Calculated properties

[r²SCAN] intermetallic Sr2IrZn (space group Amm2, No. 38), 193Ir Mössbauer spectrum: δIS (Ir, rel. to Ir metal) = 1.53 mm/s
[r²SCAN] intermetallic Sc5Ir2Sn4 (space group Pbam, No. 55), 193Ir Mössbauer spectrum: δIS (Ir, rel. to Ir metal) = 0.95 mm/s
[r²SCAN+rVV10] Cm6IrCl11 (space group C2/m, No. 12), 193Ir Mössbauer spectrum: δIS (Ir, rel. to Ir metal) = 3.14 mm/s
[r²SCAN] intermetallic TaRuIrPt (space group Pmmm, No. 47), 193Ir Mössbauer spectrum: δIS (Ir, rel. to Ir metal) = 0.58 mm/s
[r²SCAN] intermetallic HfRuIrGa (space group F-43m, No. 216), 193Ir Mössbauer spectrum: δIS (Ir, rel. to Ir metal) = -0.17 mm/s, ΔEQ(Ir) = 0.00 mm/s
[r²SCAN] intermetallic Sr5Ir2Zn5 (space group C2/m, No. 12), 193Ir Mössbauer spectrum: δIS (Ir, rel. to Ir metal) = 1.54 mm/s
[r²SCAN] BaCoIrAs2 (space group I-4m2), 193Ir Mössbauer spectrum: δIS (Ir, rel. to Ir metal) = -0.35 mm/s
[r²SCAN] Ca2Ni2Ir (space group C2/c), 193Ir Mössbauer spectrum: δIS (Ir, rel. to Ir metal) = 1.89 mm/s